PuSi in Pnma
functional: r²SCAN
absorption of a small sphere in water (400 to 700 nm): 11 μm²/μm³
absorption of a small sphere in water (700 to 1350 nm): 5.2 μm²/μm³

MoSi2-type PdTi2
functional: r²SCAN
absorption of a small sphere in water (400 to 700 nm): 16 μm²/μm³
absorption of a small sphere in water (700 to 1350 nm): 3.9 μm²/μm³

In4CuBiSe8 in R3m, no. 160
functional: r2SCAN+rVV10
absorption of a small sphere in water (400 to 700 nm): 6.1 μm²/μm³
absorption of a small sphere in water (700 to 1350 nm): 1.2 μm²/μm³

Pd3Ti in P6_3/mmc, no. 194
functional: r²SCAN
absorption of a small sphere in water (400 to 700 nm): 7.9 μm²/μm³
absorption of a small sphere in water (700 to 1350 nm): 2.1 μm²/μm³

Cu4MgCa2 in I4/mcm, no. 140
functional: r²SCAN
absorption of a small sphere in water (400 to 700 nm): 30 μm²/μm³
absorption of a small sphere in water (700 to 1350 nm): 5.4 μm²/μm³

Ru2MnTi in P4/mmm, no. 123
functional: r²SCAN
absorption of a small sphere in water (400 to 700 nm): 7.1 μm²/μm³
absorption of a small sphere in water (700 to 1350 nm): 4.2 μm²/μm³

Ru3La5Ge2 in I2_13, no. 199
functional: r²SCAN
absorption of a small sphere in water (400 to 700 nm): 12 μm²/μm³
absorption of a small sphere in water (700 to 1350 nm): 4.2 μm²/μm³

MnFePd4Ga2 in P4/mmm
functional: r²SCAN
absorption of a small sphere in water (400 to 700 nm): 22 μm²/μm³
absorption of a small sphere in water (700 to 1350 nm): 7.1 μm²/μm³

Bi2Rh3La in P2_1/m, no. 11
functional: r²SCAN
absorption of a small sphere in water (400 to 700 nm): 16 μm²/μm³
absorption of a small sphere in water (700 to 1350 nm): 6.4 μm²/μm³

Ru2InP in Pmmn
functional: r²SCAN
absorption of a small sphere in water (400 to 700 nm): 11 μm²/μm³
absorption of a small sphere in water (700 to 1350 nm): 5.6 μm²/μm³

Rh2Zr6Sc in C2/m, no. 12
functional: r²SCAN
absorption of a small sphere in water (400 to 700 nm): 15 μm²/μm³
absorption of a small sphere in water (700 to 1350 nm): 4.4 μm²/μm³

Pd2PrGe in Pnma, no. 62
functional: r²SCAN
absorption of a small sphere in water (400 to 700 nm): 16 μm²/μm³
absorption of a small sphere in water (700 to 1350 nm): 4.5 μm²/μm³

CoRuZnGa in I-4m2
functional: r²SCAN
absorption of a small sphere in water (400 to 700 nm): 19 μm²/μm³
absorption of a small sphere in water (700 to 1350 nm): 5.1 μm²/μm³

NbLuB4 in P6/mmm, no. 191
functional: r²SCAN
absorption of a small sphere in water (400 to 700 nm): 14 μm²/μm³
absorption of a small sphere in water (700 to 1350 nm): 4.8 μm²/μm³

Y5Ir4Au in P4/mmm
functional: r²SCAN
absorption of a small sphere in water (400 to 700 nm): 25 μm²/μm³
absorption of a small sphere in water (700 to 1350 nm): 4.1 μm²/μm³

FeMn4V3 in P4/mmm, no. 123
functional: r²SCAN
absorption of a small sphere in water (400 to 700 nm): 9.9 μm²/μm³
absorption of a small sphere in water (700 to 1350 nm): 5.8 μm²/μm³